Calculated properties

Pd$_{2}$NpSi$_{2}$ (I4/mmm) by LDA → magnetic moment 0.00 μB/formula unit
C$_{20}$H$_{34}$N$_{2}$NiO$_{4}$P$_{2}$S$_{4}$ (P-1) by r2SCAN+rVV10 → magnetic moment 2.00 μB/formula unit
LuCoF6 (P42/mcm) by PBE+U (remark: another spin order may be lower) → magnetic moment 4.0 μB/formula unit
Cd$_{2}$CaSr$_{2}$Sb$_{2}$F$_{4}$ (I4/mmm) by r2SCAN+rVV10 → magnetic moment 0.00 μB/formula unit
TaCrSr$_{4}$O$_{8}$ (Cmmm) by r2SCAN+U → magnetic moment 0.00 μB/formula unit
copper metagermanate (P2$_{1}$/c) by r2SCAN (remark: the magnetic order is undecided) → magnetic moment 0.00 μB/formula unit
LaBiO2Te (P3m1) by r2SCAN+D4 → magnetic moment 0.00 μB/formula unit
AlCrF$_{6}$ (R-3) by r2SCAN → magnetic moment 3.00 μB/formula unit
Cu2Al2TeSe3 (C2) by r2SCAN+rVV10 → magnetic moment 0.00 μB/formula unit
AgCu$_{2}$Au$_{2}$Ni$_{4}$ (Cm) by HSE06 (remark: another spin order may be lower) → magnetic moment 3.74 μB/formula unit
Ga$_{3}$Ru$_{4}$Sc (Im-3m) by r2SCAN (remark: the magnetic order is undecided) → magnetic moment 0.84 μB/formula unit
Ga2GeTe (I-42d) by r2SCAN+rVV10 → magnetic moment 0.00 μB/formula unit